compound	space group	case	method	remark	result
Mo(110) on KMgH3(110)	-	-	r2SCAN+rVV10	-	minimum atom–atom distance between film and substrate 1.90 angstrom; interfacial dipole energy 2.07 eV
AsCl5	#59	-	HSE	-	theoretical VBM–CBM gap 2.58 eV
CsGaSe3	P21/c	Cl on Se's site, site 4e at 0.5 0.67 0.69	HSE	-	(1+/1−) charge transition level above the VBM 1.22 eV; (1+/1−) charge transition level below the CBM 1.51 eV
ZnWO4	#13	carbon-on-oxygen substitution, Wyckoff site 4g, x = 0.28, y = 0.39, z = 0.06	r2SCAN with HSE06 band edges	further charges may be stable	(4+/2+) charge transition level above the VBM 2.28 eV; (4+/2+) charge transition level below the CBM 2.10 eV